Calculated properties

Crystal; Space group; Theory; Other spins edge below the valence band top [eV]; Other spins edge above the conduction band bottom [eV]
trigonal BaEu(OH)₂Cl₂; P3m1; r²SCAN; 4.76; 0.16
Rb2F3; Cmc21; r²SCAN; 0.23; 5.51
monoclinic GdLu₃S₆; P2₁/m; r²SCAN; 0.01; 0.19
tetragonal ZrMoO₄; I4₁/amd; r2SCAN+U; 0.56; 0.51
monoclinic Mg₅MnCl₁₂; C2/m; r2SCAN+U+rVV10; 0.78; 0.66
monoclinic K₃CePu₂S₆; C2/m; r2SCAN+rVV10; 2.19; 0.86
cubic Ra₂CmTaO₆; Fm3̄m; r²SCAN; 1.23; 0.28
triclinic C₉H₁₄EuN₃O₁₀S₃; P1̄; r2SCAN+rVV10; 0.01; 3.35
Ce3Si6N11; P4bm; r²SCAN; 1.97; 0.60
monoclinic Sr₂AmTaO₆; P2₁/c; r²SCAN; 2.57; 1.59
RbNaAgF6; C2; r²SCAN; 1.01; 0.32
monoclinic C₈H₁₂CuN₄O₆V₂; P2₁/c; r2SCAN+rVV10; 0.15; 0.18
SrVF6; P-1; r2SCAN+U; 2.31; 0.76
monoclinic Tl₂HgNpBr₈; P2/m; r2SCAN+U; 0.01; 0.84
pyrochlore Gd₂Mn₂O₇; -; r2SCAN+U; 0.25; 1.50